RuIr₂Co (1 0 0) (space group No. 139), 7.5 Å film / PBEsol+DMFT / electronic heat capacity coefficient γ: 23.284 mJ/(mol K²)
CuAg (space group No. 59) / PET-OMAD-S (machine-learned potential) / lowest optical phonon at the zone centre (negative if imaginary): 77.22 cm⁻¹ / mean linear thermal expansion coefficient at 300 K: 17.26 10⁻⁶/K / mean Grüneisen parameter at 300 K: 2.433 / heat capacity at constant pressure at 300 K: 49.82 J/(mol K) / entropy at 298.15 K: 76.06 J/(mol K)
Y₅S₇ (space group No. 12) / r2SCAN / energy above hull: 1 meV/atom / cohesive energy: 5.84 eV/atom / states at Fermi level: 0.12 per eV per atom / unenhanced Sommerfeld coefficient: 3.4 mJ/(mol K²) / density: 4.04 g/cm³; vs experiment: density 4.1 g/cm³
LaNi₂P₂ (space group No. 139), on the lattice of ZrNi2P2 / PBEsol+DMFT / electronic heat capacity coefficient γ: 3.620 mJ/(mol K²)